{"compound": "CaAg2ZnF8", "space_group": "P-1, No. 2", "method": "r²SCAN shifted to the HSE06 gap", "refractive index at long wavelengths": 1.68, "electronic permittivity": 2.83, "refractive index at 589 nm": 1.77, "birefringence at long wavelengths": 0.239, "birefringence at 589 nm": 0.347, "Abbe number": 6.3}
{"compound": "Cr6C3N", "space_group": "C2/m, No. 12", "method": "DFT-r2SCAN", "states at the Fermi level [per eV per atom]": 0.49}
{"compound": "ordered Zr0.75Ti0.25O2", "space_group": "P-43m, No. 215", "system": "+2.4% equibiaxial strain in (001), other strain components zero", "method": "DFT-r2SCAN", "remark": "doubtful", "hole mass (harmonic mean over directions) [m_e]": 2.944}
{"compound": "ScPd2In2", "space_group": "P-3m1, No. 164", "method": "DFT-r2SCAN", "phonon-limited resistivity at 300 K along the best direction in r2SCAN [μΩ cm]": 6.36, "ratio of the highest to the lowest resistivity by direction in r2SCAN": 2.19, "phonon-limited resistivity at 77 K by Ziman's formula in r2SCAN [μΩ cm]": 1.78, "rise of the phonon-limited resistivity with temperature at 300 K in r2SCAN [% per K]": 0.354, "Drude lifetime of the electrons at 300 K in r2SCAN [fs]": 21.8, "plasma energy in r2SCAN [eV]": 4.74}
{"compound": "Sr2CaTi3O9", "space_group": "P4/mmm, No. 123", "method": "DFT-r2SCAN", "remark": "has imaginary modes", "electronic permittivity": 5.62, "refractive index": 2.37, "birefringence": 0.002, "reflectance below the gap": 0.165, "electronic polarisability [Å³ per formula unit]": 25.5, "highest polar longitudinal frequency [cm-1]": 849}
{"compound": "MgNb2O6 (magnesium niobate)", "space_group": "P21/c, No. 14", "system": "T/K = 300", "method": "DFT-r2SCAN", "frequency below which heat is carried in 100 nm grains (50%) [cm-1]": 91, "frequency below which heat is carried in 100 nm grains (90%) [cm-1]": 289}
{"compound": "ScTiAu4Al2", "space_group": "P4/mmm, No. 123", "method": "DFT-r2SCAN", "elastic constant (C11) [GPa]": 203, "elastic constant (C12) [GPa]": 88.2, "elastic constant (C13) [GPa]": 133, "elastic constant (C33) [GPa]": 159, "elastic constant (C44) [GPa]": 57.7, "elastic constant (C66) [GPa]": 12.1}
{"compound": "CaCu3Ga2Nb2O12", "space_group": "Pn-3", "method": "r²SCAN+U", "net moment [μB/atom]": 0.00}
{"compound": "Pd3Zn", "space_group": "Pmmm, No. 47", "system": "using the Rh3Zn cell parameters", "method": "DFT-r2SCAN", "mean Fermi velocity [10⁵ m/s]": 3.971, "Drude plasma energy (mean over directions) [eV]": 5.927, "resistivity times mean free path, ρλ (mean over directions) [10⁻¹⁶ Ω m²]": 8.888}
{"compound": "Li3Ba3CuZnGe2SiS12", "space_group": "P1, No. 1", "system": "P_S", "method": "DFT-r2SCAN", "room-temperature width of the acceptor's emission band [eV]": 0.37}
{"compound": "ordered RhSb0.5As0.5", "space_group": "Pmc21, No. 26", "method": "DFT-r2SCAN", "resistivity times mean free path along worst axis [×10⁻¹⁶ Ω m²]": 35.2}
{"compound": "MgCoAl4O8", "space_group": "F-43m, No. 216", "method": "DFT-r2SCAN", "net moment [μB/atom]": 0.21}
{"compound": "Sr6IrCu", "space_group": "C2/m, No. 12", "method": "r²SCAN+rVV10", "energy of formation [eV/atom]": -0.06}
{"compound": "La3Mn2Si2N3", "space_group": "I4/mmm, No. 139", "method": "DFT-r2SCAN", "elastic constant (C11) [GPa]": 167, "elastic constant (C12) [GPa]": 84.9, "elastic constant (C13) [GPa]": 66.2, "elastic constant (C33) [GPa]": 282, "elastic constant (C44) [GPa]": 78.9, "elastic constant (C66) [GPa]": 77.3}
{"compound": "Ga2Te3 (digallium tritelluride)", "space_group": "Cc, No. 9", "method": "r²SCAN with spin–orbit coupling", "remark": "The undoped crystal's own electrons and holes change the coefficient by 10 μV/K or more up to 10¹⁸ per cm³ at 900 K, and the second set's often at heavier doping and lower temperature too. Those values hang on the gap, and on giving electrons and holes the same relaxation time. r2SCAN usually makes a gap too narrow. HSE06 gives these bands a gap of 1.15 eV", "undoped conductivity over relaxation time (600 K) [×10¹⁸ per Ω m s]": 0.0021, "undoped conductivity over relaxation time (900 K) [×10¹⁸ per Ω m s]": 0.057}
{"compound": "MgHgZn2S4", "space_group": "I-42m", "method": "Boltzmann equation in r²SCAN", "share of the lattice thermal conductivity that is tunnelling between modes at 300 K by the Boltzmann equation in r2SCAN [%]": 3.42, "ratio of the best direction's lattice thermal conductivity to the worst's at 300 K by the Boltzmann equation in r2SCAN": 1.35, "lattice thermal conductivity in r2SCAN at 300 K in the worst direction [W/(m K)]": 2.88, "mean width of the phonons, as a share of their frequency, at 300 K by the Boltzmann equation in r2SCAN [%]": 1.82, "mean lattice thermal conductivity at 300 K by the Boltzmann equation in r2SCAN [W/(m K)]": 3.55}
{"compound": "Mg2SiO4 (magnesium orthosilicate)", "space_group": "P-3m1, No. 164", "system": "(0001)-plane biaxial strain: +1.5%", "method": "GW (G₀W₀@r²SCAN)", "theoretical band gap [eV]": 7.69, "experimental value": "unstrained Mg2SiO4 (forsterite, Pnma): band gap 8.7 eV (300 K, normal-incidence specular reflectance)"}
{"compound": "PbNiUO6", "space_group": "P312, No. 149", "method": "r²SCAN+U", "energy above hull [meV/atom]": 57, "density [g/cm³]": 8.64}
{"compound": "Mg6NiMnO8", "space_group": "P4/mmm, No. 123", "method": "r²SCAN+U", "energy above hull [meV/atom]": 20, "density [g/cm³]": 4.22}
{"compound": "Sr3GaP3", "space_group": "Cmce, No. 64", "system": "conduction-band electrons", "method": "HSE06 with spin–orbit coupling", "highest power factor over relaxation time (600 K) [×10¹⁰ W/(m K² s)]": 11, "highest power factor over relaxation time (900 K) [×10¹⁰ W/(m K² s)]": 19}
{"compound": "YAg2Al5", "space_group": "Immm, No. 71", "method": "DFT-r2SCAN", "reflectance (450 nm) [%]": 66, "reflectance (550 nm) [%]": 64, "reflectance (633 nm) [%]": 63, "reflectance (650 nm) [%]": 63}
{"compound": "ordered Sr2.5Ca0.5Bi2", "space_group": "C2/m, No. 12", "method": "r²SCAN+rVV10", "reflectance (450 nm) [%]": 39, "reflectance (550 nm) [%]": 38, "reflectance (633 nm) [%]": 37, "reflectance (650 nm) [%]": 37}
{"compound": "ZnBeTe2", "space_group": "Pna21, No. 33", "method": "r²SCAN+rVV10 and r²SCAN", "remark": "signs depend on the cell's orientation", "piezoelectric strain coefficient (d15) [pC/N]": -0.6, "piezoelectric strain coefficient (d24) [pC/N]": -0.9, "piezoelectric strain coefficient (d31) [pC/N]": -0.5, "piezoelectric strain coefficient (d32) [pC/N]": -0.6, "piezoelectric strain coefficient (d33) [pC/N]": 1.8}
{"compound": "La2AgS4", "space_group": "P21/c, No. 14", "method": "DFT-r2SCAN", "mean phonon frequency (Ag) [cm-1]": 83, "mean phonon frequency (La) [cm-1]": 105, "mean phonon frequency (S) [cm-1]": 221}